Computed values

HSE06 gives Mn4FePtCo4 (space group P4mm) (remark: doubtful: the cell isn't fully relaxed) a volume of the unit cell (10 atoms) of 138.2 Å³ and a volume per atom of 13.82 Å³.
PBEsol gives hexagonal mercury sulfide (space group P63mc) a unit cell volume of 203.8 Å³ and a number of atoms in the cell of 8.
r2SCAN+rVV10 gives tetragonal Ag4CuLa5 (space group P4/mmm) a cell volume (Z = 1) of 264.8 Å³.
r2SCAN0 predicts that K2SiF6 (space group P-3m1) has a unit cell volume of 117.9 Å³ and a number of atoms in the cell of 9.